## La3Au8Ga3 (C2/m)
DFT (r2SCAN) results
electrons per atom (filled shells, Ga 4s): 1.3
band centre from the Fermi level (filled shells, Ga 4s): -6.67 eV
electrons per atom (filled shells, Ga 4p): 2.4
band centre from the Fermi level (filled shells, Ga 4p): -3.20 eV

## NbMn2Pd9 (P4/mmm)
DFT (r2SCAN) results
electrons per atom (filled shells, Nb 4d): 3.9
band centre from the Fermi level (filled shells, Nb 4d): -3.30 eV
electrons per atom (filled shells, Mn 3d): 5.4
band centre from the Fermi level (filled shells, Mn 3d): -2.97 eV
electrons per atom (filled shells, Pd 4d): 9.3
band centre from the Fermi level (filled shells, Pd 4d): -2.89 eV